compound; symmetry; theory; superconducting temperature at other mu star (0.10) [K]; superconducting temperature at other mu star (0.16) [K]
iridium ditelluride; No. 12; PBEsol with spin–orbit coupling; 0.00; 0.00